DFT results

crystal & symmetry & functional & result \\
\hline
SrCaSnPbTe₄ & P2/m, No. 10 & r2SCAN & unit cell volume 278.0 Å³; number of atoms in the cell 8 \\
Ti₂ZrRh & P4/mmm, No. 123 & vdW-DF3-opt2 & volume of the unit cell 67.70 Å³; number of formula units Z 1 \\
CaCoBH & P4/nmm, No. 129 & r2SCAN & cell volume V 99.68 Å³; number of formula units Z 2 \\
Cs₆FeMo₂O₁₀ & P1, No. 1 & r2SCAN & volume of the conventional unit cell 1004 Å³; number of atoms in the cell 38 \\
Pd2Ni5 & C2/m & MEAM (force field) & volume of the unit cell 171.2 Å³; number of formula units Z 2 \\
TaMoSi₂C₄ & P3m1, No. 156 & LDA & unit cell volume 93.82 Å³; number of atoms in the cell 8; volume per atom 11.73 Å³ \\
Na₄(N₃)I₃ & R-3m, No. 166 & PBE & volume of the conventional unit cell (hexagonal axes, Z = 3) 811.8 Å³; volume per atom 27.06 Å³ \\
LiCdInS₃ & Cm, No. 8 & HSE06+D3 & unit cell volume 536.2 Å³; number of atoms in the cell 24 \\
Rb₂PdC₂ & P-3m1, No. 164 & PET-MAD-S 1.6+D3(BJ) (machine-learned potential) & conventional cell volume (Z = 1) 127.9 Å³ \\
SiSn & Pmm2, No. 25 & SevenNet-l3i5 (machine-learned potential) & volume of the unit cell 218.9 Å³; number of formula units Z 4 \\
Ag₁₄ZnIn & Amm2, No. 38 & r2SCAN & cell volume (Z = 2) 556.2 Å³ \\
PdCuZn2 & P4/mmm & r2SCAN & volume of the conventional unit cell (4 atoms) 52.91 Å³ \\
ZnSb₂S & R3m, No. 160 & PBEsol+D3 & unit cell volume (hexagonal axes, 12 atoms) 308.5 Å³ \\
Sr₄BiO₇ & P2₁, No. 4 & r2SCAN & cell volume (Z = 2) 387.8 Å³ \\
Sn₃GeHf₂N₈ & Pm, No. 6 & PBE & cell volume V 230.0 Å³; number of atoms in the cell 14; volume per atom 16.43 Å³ \\
TiS₃ & P2₁/m, No. 11 & r²SCAN+rVV10 & volume of the unit cell 148.6 Å³; number of atoms in the cell 8 \\
Cs₂Pd₃Se₄ & Fmmm, No. 69 & r²SCAN+D3(BJ) & conventional cell volume (Z = 4) 1020 Å³ \\
Ir2ZnGa & I4/mmm & r²SCAN+SOC & volume of the unit cell (8 atoms) 109.0 Å³; volume per atom 13.62 Å³ \\
LaZrB₄ & P6/mmm, No. 191 & LDA & volume of the unit cell 68.35 Å³; number of formula units Z 1 \\
bromargyrite (AgBr) & - & LDA & unit cell volume 174.5 Å³; number of atoms in the cell 8 \\
Ac₂NiCoO₆ & P2₁/c, No. 14 & r²SCAN+U & unit-cell volume (Z = 2) 244.4 Å³; volume per atom 12.22 Å³ \\
NaHS & I4/m & PBEsol & unit-cell volume 397.2 Å³; number of atoms in the cell 24 \\
HfNb2MoS8 & Imm2 & rev-vdW-DF2 & volume of the conventional unit cell 466.9 Å³; number of atoms in the cell 24 \\
Rb₃Cu₂PdBr₉ & P-3m1, No. 164 & r²SCAN+rVV10 & cell volume (15 atoms) 405.3 Å³ \\